First-principles data

Q: What does r2SCAN meta-GGA give for BaPt2Au (space group R-3m, no. 166)?
A: The absorption of a small sphere in water (400 to 700 nm) is 23 μm²/μm³ and the absorption of a small sphere in water (700 to 1350 nm) is 3.2 μm²/μm³.

Task: estimate the r2SCAN meta-GGA result for Ba2Au4Ge3Bi (space group P-4m2, no. 115).
Answer: absorption of a small sphere in water (400 to 700 nm) 19 μm²/μm³ and absorption of a small sphere in water (700 to 1350 nm) 7.3 μm²/μm³

Task: estimate the r2SCAN meta-GGA result for Ca2Ag4Al5 (space group Immm, no. 71).
Answer: absorption of a small sphere in water (400 to 700 nm) 18 μm²/μm³ and absorption of a small sphere in water (700 to 1350 nm) 5.0 μm²/μm³

Task: estimate the r2SCAN meta-GGA result for La2Mo2Si2C (space group C2/m, no. 12).
Answer: absorption of a small sphere in water (400 to 700 nm) 13 μm²/μm³ and absorption of a small sphere in water (700 to 1350 nm) 4.6 μm²/μm³

Task: estimate the r2SCAN meta-GGA result for La4MgZn2Ga (space group R-3m).
Answer: absorption of a small sphere in water (400 to 700 nm) 18 μm²/μm³ and absorption of a small sphere in water (700 to 1350 nm) 4.8 μm²/μm³

Task: estimate the r2SCAN meta-GGA result for Sc5AsP4 (space group I4/m, no. 87).
Answer: absorption of a small sphere in water (400 to 700 nm) 13 μm²/μm³ and absorption of a small sphere in water (700 to 1350 nm) 3.9 μm²/μm³

Task: estimate the r2SCAN meta-GGA result for Sr2RhAu3In4 (space group P-4m2, no. 115).
Answer: absorption of a small sphere in water (400 to 700 nm) 27 μm²/μm³ and absorption of a small sphere in water (700 to 1350 nm) 4.8 μm²/μm³

Task: estimate the r2SCAN meta-GGA result for ScTa2Ir9 (space group P4/mmm, no. 123).
Answer: absorption of a small sphere in water (400 to 700 nm) 7.2 μm²/μm³ and absorption of a small sphere in water (700 to 1350 nm) 4.8 μm²/μm³

Task: estimate the r2SCAN meta-GGA result for YScAl2 (space group P4/mmm).
Answer: absorption of a small sphere in water (400 to 700 nm) 13 μm²/μm³ and absorption of a small sphere in water (700 to 1350 nm) 3.4 μm²/μm³

Q: What does r2SCAN meta-GGA give for Zr6IrP2 (space group P-62m, no. 189)?
A: The absorption of a small sphere in water (400 to 700 nm) is 15 μm²/μm³ and the absorption of a small sphere in water (700 to 1350 nm) is 4.0 μm²/μm³.

Q: What does r2SCAN meta-GGA give for BaGa2Sn (space group Pnma)?
A: The absorption of a small sphere in water (400 to 700 nm) is 13 μm²/μm³ and the absorption of a small sphere in water (700 to 1350 nm) is 4.2 μm²/μm³.

Task: estimate the r2SCAN meta-GGA result for TiNbSi (space group Pnma, no. 62).
Answer: absorption of a small sphere in water (400 to 700 nm) 13 μm²/μm³ and absorption of a small sphere in water (700 to 1350 nm) 4.5 μm²/μm³